Computed values

Task: estimate the r2SCAN, harmonic result for NaBa3Ti5Ta3O21 (Cmc2_1) (element: Ti).
Answer: square root of the one-axis MSD of titanium atoms at 298 K calculated with the r²SCAN functional 0.078 Å